First-principles data

antiperovskite OSnSr3, 600 K | r2SCAN+rVV10 | frequency below which heat is carried (50%) 62 cm-1 | frequency below which heat is carried (90%) 145 cm-1
monoclinic chromium metaphosphate (space group P2_1/c, no. 14) | r2SCAN+U | field gradient Vzz (Cr) -0.37 ×10²¹ V/m² | field gradient's asymmetry (Cr) 0.30 | quadrupole coupling size (Cr) 1.33 MHz | highest NQR line (Cr) 0.678 MHz
tetragonal strontium titanate (space group I4/mcm, no. 140), Au_i diffusion, q = +1 | HSE06 | migration barrier (in all three dimensions) 1.69 eV
monoclinic CoNd2O6Pt (space group P2_1/c, no. 14) | r2SCAN+U | net moment without 4f moments 0.00 μB per formula unit
GeP (space group P-3m1) | r2SCAN+rVV10 | absorption of a small sphere in water (400 to 700 nm) 8.7 μm²/μm³ | absorption of a small sphere in water (700 to 1350 nm) 2.3 μm²/μm³
CuPt-ordered GaAs0.5P0.5 | r²SCAN | mean Bader basin volume (Ga) 15.7 Å³ | mean Bader basin volume (As) 27.9 Å³ | mean Bader basin volume (P) 26.6 Å³
monoclinic Hg3O2Tl4 (space group C2/m, no. 12) | r2SCAN+rVV10 | sunlight absorbed by an opaque piece 55 % | daylight through a 10 nm film 27 % | width of hyperbolic range 0.00 eV | mean interband ε2 from 800 to 2500 nm 12
tetragonal Gd2O5Pd2 (space group P4_2/m, no. 84), 300 K | r²SCAN | lattice thermal conductivity (a) 5.8 W/(m K) | lattice thermal conductivity (b) 5.8 W/(m K) | lattice thermal conductivity (c) 8.2 W/(m K)
C40 vanadium disilicide (space group P6_422, no. 181), double counting: fixed, kelvin: 600, wavelength: 633 | r2SCAN+DMFT at 600 K with a fixed double counting | paramagnet's gap in DMFT's optics 0.0 eV | reflectance at 633 nm by DMFT 50 % | absorption coefficient at 633 nm by DMFT 50.9 per μm | weight of the conductivity under 0.5 eV by DMFT, as a share of the bands' 96 % | solar absorptance of a metal's flat surface by DMFT 51 % | daylight transmittance of a metal's 10 nm film by DMFT 23 %; vs expt.: VSi2 (P6222): band gap 0 eV (a metal, no gap)
LiYF4 (112)/Ag (111) interface | r2SCAN+rVV10 with HSE06 band edges | electron barrier 4.13 eV
trigonal Ca4LaSr2 (11-20) surface (space group P3m1, no. 156), 9.7 Å thin film | HISS | theoretical band gap 0.0 eV
ScHf3Si4 (space group Pm) | r²SCAN | permittivity at 633 nm (ε1) 2.0 | permittivity at 633 nm (ε2) 19
NbS2/single-layer TiS3 | r2SCAN+rVV10 | unrelaxed work of separation 0.311 J/m² | spacing 3.285 Å | work function of the contact 6.243 eV | change of vacuum level on adding the sheet -0.596 eV
HfS3 (space group Cmcm) | r2SCAN with spin–orbit coupling (remark: The undoped crystal's own electrons and holes change the coefficient by 10 μV/K or more up to 10¹⁸ per cm³ at 900 K, and the second set's often at heavier doping and lower temperature too. Those values hang on the gap, and on giving electrons and holes the same relaxation time. r2SCAN usually makes a gap too narrow. HSE06 gives these bands a gap of 1.79 eV) | undoped Seebeck coefficient (a, 900 K) -537 μV/K | undoped Seebeck coefficient (b, 900 K) 86 μV/K | undoped Seebeck coefficient (c, 600 K) -571 μV/K | undoped Seebeck coefficient (c, 900 K) -347 μV/K
tetragonal yttrium oxytelluride (space group I4/mmm, no. 139) | r²SCAN | hole mass (in the ab plane) 0.32 m_e | hole mass (along c) 6.6 m_e
cubic vanadium (space group Pm-3n, no. 223) | r²SCAN (remark: metallic, and in good metals electrons carry most of the heat) | bulk over shear modulus 4.76 | longitudinal sound speed 6.24 km/s | transverse sound speed 2.53 km/s | mean sound speed 2.86 km/s | Debye temperature 358 K | minimum lattice thermal conductivity 1.1 W/(m K); vs expt.: V (Im-3m): transverse speed of sound 2.78 km/s (polycrystal, 293 K), Debye temperature 390 K; V (bcc, Im-3m): longitudinal speed of sound 6.03 km/s (polycrystal, powder-sintered, textured)
orthorhombic Al2Ca2Hf2O9 (space group Pbcn, no. 60), N-for-O substitution, 4c site (0, 0.48, 0.25) | HSE06 | transition level above valence band (+1/0) 1.59 eV | transition level below conduction band (+1/0) 5.25 eV | transition level above valence band (0/-1) 2.50 eV | transition level below conduction band (0/-1) 4.34 eV
trigonal AsO6PtSr (space group P312, no. 149) | r²SCAN (remark: metallic, and in good metals electrons carry most of the heat) | bulk over shear modulus 2.88 | longitudinal sound speed 5.20 km/s | transverse sound speed 2.53 km/s | mean sound speed 2.85 km/s | Debye temperature 357 K | minimum lattice thermal conductivity 1.0 W/(m K)
monoclinic Cl5MnSnTl (space group C2/c, no. 15) | r2SCAN with spin–orbit coupling | magnetic anisotropy constant 0.027 MJ/m³ | magnetic anisotropy energy 0.041 meV per magnetic atom
chalcopyrite MgGeP2 (110)/tetragonal ZnSiAs2 (110) junction, coincidence cell 2 | r2SCAN+rVV10 (remark: this method missed its lab check) | valence offset (film less substrate) -0.58 eV | conduction offset (film less substrate) -0.22 eV
MgSnSb2 (space group I-42d), Sn on Sb's site | r2SCAN+rVV10 with HSE06 band edges | transition level above valence band (0/-1) 0.39 eV | transition level below conduction band (0/-1) 0.64 eV
Ni8ZnGe2 (space group C2/m) | r²SCAN | reflectance (450 nm) 49 % | reflectance (550 nm) 56 % | reflectance (633 nm) 61 % | reflectance (650 nm) 62 %
cubic CuGaPdSc (space group F-43m, no. 216) | r²SCAN | elastic constant (C11) 151 GPa | elastic constant (C12) 117 GPa | elastic constant (C44) 38.2 GPa
trigonal AgCo3Ir2 (11-20) surface (space group P3m1, no. 156), 4.0 Å thin film | HSE06 | density of states within about 0.2 eV of the Fermi level 0.295 states/eV per atom | spin polarisation near the Fermi level -6.41 % | largest spin moment on one atom 2.269 μB
monoclinic AsBiInSr2 (space group P2_1/m, no. 11) | r2SCAN+rVV10 | colour CIELAB (L*) 70 | colour CIELAB (a*) 5 | colour CIELAB (b*) 7 | colour CIELAB (C*) 8
hexagonal WN (10-10)/orthorhombic SrZrO3 (010) | r2SCAN+rVV10 | shortest distance across 2.00 Å | interface dipole 1.63 eV
trigonal NiO6Pt2 (space group P-31m, no. 162) | r2SCAN+U | percent change of axes for 1 percent of volume (a) 0.16 | percent change of axes for 1 percent of volume (c) 0.68
MnCo8 (space group I4/mmm) | r²SCAN | states at the Fermi level 0.59 per eV per atom
cubic ordered GaAs0.75P0.25 (space group P-43m, no. 215) | r2SCAN+rVV10 | density 5.08 g/cm³ | energy above competing phases 6 meV/atom | cohesive energy 3.56 eV/atom
tetragonal Hf2OTi2 (space group P4/mmm, no. 123), fixed Hf2Zr2O cell | HSE06 | lowest optical phonon at the zone centre (negative if imaginary) 30.61 cm⁻¹
triclinic C30H28N2O4 (space group P-1, no. 2) | r2SCAN+rVV10 | electron density of states mass 9.2 m_e | effective density of conduction states at 300 K 7e+20 per cm³ | distance to the next conduction band 0.00 eV | hole mass 9.2 m_e | hole density of states mass 8.6 m_e | effective density of valence states at 300 K 6.4e+20 per cm³
Se in place of Si at the interface of NiSi2(111) on Si(111), type B, 0.49×10¹⁴ per cm² | r²SCAN (remark: an idealized interface; this method failed its lab check) | segregation energy (from the interior of Si) -1.13 eV | segregation energy (from the interior of NiSi2) -1.33 eV | shift of the electron barrier (doped less clean) -0.09 eV